triclinic InSeO₄H [P1̄, #2], Zn_In, 2i position, fractional coordinates 0.31, 0.69, 0.49 by r2SCAN with HSE06 band edges (remark: further charges may be stable) -> unpaired electrons (charge +2) 1, unpaired electrons (charge 0) 1, unpaired electrons (charge -1) 0.00
orthorhombic ZnCd₂O₃ [Imm2, #44], Cr_Zn by r2SCAN with HSE06 band edges (remark: further charges may be stable; Its formation energy is below zero at every Fermi level, so either the crystal takes up this defect in bulk, or a competing phase that would limit it isn't listed) -> unpaired electrons (charge +3) 1, unpaired electrons (charge +2) 2
2H-MoS₂, S_Mo by r2SCAN+rVV10 with HSE06 band edges (remark: The perfect crystal gains by a distortion that a defect or a carrier set off in another calculation, so it is probably unstable at 0 K, and these numbers are for the undistorted form) -> unpaired electrons (charge 0) 0.00, unpaired electrons (charge -1) 1
orthorhombic Nb₄CsBr₁₁ [Pmma, #51], O_Br, crystallographic position 4j, x/a = 0.09, y/b = 0.5, z/c = 0.22 by r2SCAN+rVV10 with HSE06 band edges -> unpaired electrons (charge +1) 0.00, unpaired electrons (charge 0) 1
Cu2CdSiTe2S2 [Fmm2], Si vacancy by r2SCAN with HSE06 band edges (remark: further charges may be stable) -> unpaired electrons (charge +2) 0.00, unpaired electrons (charge +1) 1, unpaired electrons (charge -2) 0.00
AlN, B_N by r2SCAN with HSE06 band edges -> unpaired electrons (charge +4) 0.00, unpaired electrons (charge +3) 1, unpaired electrons (charge +2) 0.00, unpaired electrons (charge +1) 3, unpaired electrons (charge 0) 2, unpaired electrons (charge -1) 1
tetragonal BeO [P4₂/mnm, #136], Li_Be by r2SCAN with HSE06 band edges (remark: further charges may be stable) -> unpaired electrons (charge 0) 1, unpaired electrons (charge -1) 0.00
La4Si2O7Se3 [I41/amd], Mg on La's site, site 16h at 0 0.01 0.33 by r2SCAN with HSE06 band edges -> unpaired electrons (charge +1) 0.00, unpaired electrons (charge 0) 1, unpaired electrons (charge -1) 0.00
orthorhombic ordered PbZr₀.₂Ti₀.₈O₃ [Cmm2, #35], Al_Zr by r2SCAN with HSE06 band edges (remark: further charges may be stable) -> unpaired electrons (charge 0) 1, unpaired electrons (charge -1) 0.00
Ca2Al2Sn2O9 [Pbcn], Sn vacancy by r2SCAN with HSE06 band edges -> unpaired electrons (charge +2) 0.00, unpaired electrons (charge +1) 1, unpaired electrons (charge 0) 0.00, unpaired electrons (charge -3) 1, unpaired electrons (charge -4) 0.00
monoclinic KC₃O₄N₃ [C2/m, #12], F_O, crystallographic position 8j, x/a = 0.19, y/b = 0.25, z/c = 0.69 by r2SCAN with HSE06 band edges (remark: further charges may be stable) -> unpaired electrons (charge +1) 0.00, unpaired electrons (charge 0) 1, unpaired electrons (charge -1) 0.00
Bi2(SeO3)3 [P21/c], interstitial Li by r2SCAN with HSE06 band edges (remark: further charges may be stable) -> unpaired electrons (charge +1) 0.00, unpaired electrons (charge 0) 1